First-principles data

compound; symmetry; functional; R at λ = 450 nm [%]; R at λ = 550 nm [%]; R at λ = 633 nm [%]; R at λ = 650 nm [%]
Zr2CBi2; R-3m, No. 166; r²SCAN+rVV10; 52; 56; 56; 58
Pt2AuGe4; C2/m, No. 12; r2SCAN meta-GGA; 57; 59; 63; 64
Ru3Pt2; C2/m, No. 12; r2SCAN meta-GGA; 75; 78; 78; 78
Pd3Se4; Fd-3m, No. 227; r2SCAN meta-GGA; 55; 60; 61; 60
Y3Pt2CuIn3; P-62m, No. 189; r2SCAN meta-GGA; 47; 53; 54; 55
Sc3Mg2Ga4; C2/m, No. 12; r2SCAN meta-GGA; 48; 51; 53; 53
HfNi4Ga; F-43m; r2SCAN meta-GGA; 54; 51; 53; 53
TmAuGe; P63mc, No. 186; r2SCAN meta-GGA; 61; 57; 53; 52
TbPdTl; P-62m, No. 189; r2SCAN meta-GGA; 45; 54; 51; 50
Mg2Cu3Zn; R-3m, No. 166; r2SCAN meta-GGA; 59; 74; 78; 79
ZrPd6Zn; P4/mmm, No. 123; r2SCAN meta-GGA; 56; 62; 59; 58
Ga6AlSn; P4/mmm, No. 123; r2SCAN meta-GGA; 91; 91; 91; 91
Ta2Pd5Pt5; C2/m, No. 12; r2SCAN meta-GGA; 59; 60; 62; 62
La2Pd3AuSn2; P3m1; r2SCAN meta-GGA; 35; 38; 36; 38
Sc3PtSi3; C2/m, No. 12; r2SCAN meta-GGA; 46; 45; 46; 46
BaMn2C2; I4/mmm, No. 139; r2SCAN meta-GGA; 36; 40; 43; 45